When a Sc4Ba3O9(01-15) slab (space group R-3) is calculated with DFT-r2SCAN, the surface energy is 1.16 J/m². When TaLaON2 (space group P21/c) is calculated with DFT-r2SCAN, the mean longitudinal polar phonon is 73 meV.